Task: estimate the SevenNet-0 (machine-learned potential) result for ordered FeAl₀.₅Ga₁.₅ (C2) (remark: doubtful: it relaxed to a cell whose proportions differ from the given one's by over 8%).
Answer: volume of the conventional unit cell (12 atoms) 158.0 Å³

Q: What does RPBE give for HfZr₂TiN₄ (P4/mmm)?
A: The unit cell volume is 93.87 Å³ and the number of formula units Z is 1.